Computed values

DFT (r2SCAN) predicts that Sc2Ti2Sb2N in I4/mmm has a formation energy relative to the convex hull of 83 meV per atom, a cohesion energy of 5.08 eV per atom, a DOS(E$_F$) of 0.48 per eV per atom, an unrenormalized Sommerfeld coefficient γ$_0$ of 7.98 mJ/(mol K²), a density of 5.73 g cm⁻³ and a formation energy per atom including spin-orbit coupling of -1.182 eV per atom.
DFT (r2SCAN) gives Au$_3$Pd$_2$Mg$_2$ in C2/m a formation energy relative to the convex hull of 55 meV per atom, a cohesion energy of 3.63 eV per atom, a DOS(E$_F$) of 0.30 per eV per atom, an unrenormalized Sommerfeld coefficient γ$_0$ of 4.97 mJ/(mol K²), a density of 12.24 g cm⁻³ and a formation energy per atom including spin-orbit coupling of -0.513 eV per atom.